First-principles data

CaCu3Ga2Ru2O12 (space group Pn-3)
functional: r²SCAN
ΔE_hull: 0.0 meV/atom
cohesive energy (E_coh): 4.81 eV atom⁻¹
mass per unit volume: 6.36 g/cc

Ca2MnN3 (space group Cmce)
functional: r²SCAN
ΔE_hull: 0.0 meV/atom
cohesive energy (E_coh): 4.61 eV atom⁻¹
mass per unit volume: 3.63 g/cc

Cs2LiBiF6 (space group Fm-3m)
functional: r²SCAN
ΔE_hull: 32 meV/atom
cohesive energy (E_coh): 3.91 eV atom⁻¹
mass per unit volume: 5.61 g/cc
formation enthalpy with spin-orbit coupling: -2.798 eV atom⁻¹

LiTl2AgS4 (space group I-4)
functional: r2SCAN+rVV10
ΔE_hull: 12 meV/atom
cohesive energy (E_coh): 3.20 eV atom⁻¹
mass per unit volume: 5.57 g/cc
formation enthalpy with spin-orbit coupling: -0.469 eV atom⁻¹

Ba3CdRe2O9 (space group P-3m1)
functional: r²SCAN
ΔE_hull: 13 meV/atom
cohesive energy (E_coh): 5.52 eV atom⁻¹
mass per unit volume: 8.24 g/cc
formation enthalpy with spin-orbit coupling: -2.324 eV atom⁻¹

K2AgVCl6 (space group C2/m)
functional: r2SCAN+U+rVV10
ΔE_hull: 22 meV/atom
mass per unit volume: 2.93 g/cc

C16H13N3O4 (space group P-1)
functional: r2SCAN+rVV10
ΔE_hull: 327 meV/atom
cohesive energy (E_coh): 5.10 eV atom⁻¹
mass per unit volume: 1.56 g/cc

KFePaO5 (space group C2/c)
functional: r2SCAN+U
ΔE_hull: 148 meV/atom
mass per unit volume: 5.05 g/cc
formation enthalpy with spin-orbit coupling: -2.562 eV atom⁻¹